Computed values

1. monoclinic TlDyP2Se6 [P21]: r2SCAN+rVV10 Tl 6s electron count per atom (filled states) 2.0, band center ε_6s − E_VBM of occupied Tl states -4.07 eV, Tl 6p electron count per atom (filled states) 1.0, Dy 5d electron count per atom (filled states) 1.8, P 3p electron count per atom (filled states) 3.0, Se 4p electron count per atom (filled states) 4.4
2. monoclinic Sr2Ge2S5 [P21/c]: r2SCAN Ge 4s electron count per atom (filled states) 1.3, band center ε_4s − E_VBM of occupied Ge states -9.16 eV, Ge 4p electron count per atom (filled states) 2.3, S 3p electron count per atom (filled states) 4.9, band center ε_3p − E_VBM of occupied S states -1.87 eV
3. monoclinic Nb3Sb(PO4)6 [Pc]: r2SCAN Nb 4d electron count per atom (filled states) 2.5, band center ε_4d − E_VBM of occupied Nb states -5.96 eV, Sb 5s electron count per atom (filled states) 1.8, band center ε_5s − E_VBM of occupied Sb states -5.39 eV, Sb 5p electron count per atom (filled states) 1.2, band center ε_5p − E_VBM of occupied Sb states -5.98 eV
4. tetragonal Y2Pt9Sn [P4/mmm]: r2SCAN Sn 5p electron count per atom (filled states) 2.5, centre of gravity of the occupied Sn 5p states with respect to the Fermi energy -5.22 eV
5. cubic Cu2MgMn3O8 [P4332]: r2SCAN+U Cu 3d electron count per atom (filled states) 9.7, band center ε_3d − E_VBM of occupied Cu states -1.37 eV, Mn 3d electron count per atom (filled states) 4.8, band center ε_3d − E_VBM of occupied Mn states -5.04 eV, O 2p electron count per atom (filled states) 5.1, band center ε_2p − E_VBM of occupied O states -4.56 eV
6. orthorhombic BaCaMgSbAs [Cmc21]: r2SCAN+rVV10 As 4s electron count per atom (filled states) 1.8, band center ε_4s − E_VBM of occupied As states -9.87 eV, As 4p electron count per atom (filled states) 5.0, band center ε_4p − E_VBM of occupied As states -1.74 eV
7. orthorhombic Sr3AlSb3 [Cmce]: r2SCAN+rVV10 Al 3p electron count per atom (filled states) 2.1, Sb 5s electron count per atom (filled states) 1.7, band center ε_5s − E_VBM of occupied Sb states -8.54 eV, Sb 5p electron count per atom (filled states) 4.5, band center ε_5p − E_VBM of occupied Sb states -1.52 eV
8. rhombohedral Cu3GaCr8Se16 [R3m]: r2SCAN Cu 3d electron count per atom (filled states) 9.7, centre of gravity of the occupied Cu 3d states with respect to the Fermi energy -2.10 eV, Ga 4s electron count per atom (filled states) 1.1, centre of gravity of the occupied Ga 4s states with respect to the Fermi energy -7.98 eV, Ga 4p electron count per atom (filled states) 1.7, Cr 3d electron count per atom (filled states) 4.7
9. tetragonal Sr2AuZn3Sn4 [P-4m2]: r2SCAN Sn 5p electron count per atom (filled states) 3.6, centre of gravity of the occupied Sn 5p states with respect to the Fermi energy -2.76 eV
10. monoclinic C7H7NO2S [P21/c]: r2SCAN+rVV10 C 2p electron count per atom (filled states) 2.8, band center ε_2p − E_VBM of occupied C states -4.64 eV, H 1s electron count per atom (filled states) 0.6, band center ε_1s − E_VBM of occupied H states -5.45 eV, O 2p electron count per atom (filled states) 4.4, band center ε_2p − E_VBM of occupied O states -3.43 eV
11. Cu2MnSnTe2Se2 [C2]: r2SCAN+rVV10 Cu 3d electron count per atom (filled states) 9.8, band center ε_3d − E_VBM of occupied Cu states -2.15 eV, Mn 3d electron count per atom (filled states) 5.3, band center ε_3d − E_VBM of occupied Mn states -3.50 eV, Sn 5s electron count per atom (filled states) 1.4, band center ε_5s − E_VBM of occupied Sn states -8.31 eV
12. triclinic PdIBr4 [P-1]: r2SCAN+rVV10 Pd 4d electron count per atom (filled states) 8.7, band center ε_4d − E_VBM of occupied Pd states -3.29 eV, I 5p electron count per atom (filled states) 4.8, band center ε_5p − E_VBM of occupied I states -2.23 eV, Br 4p electron count per atom (filled states) 5.2, band center ε_4p − E_VBM of occupied Br states -2.75 eV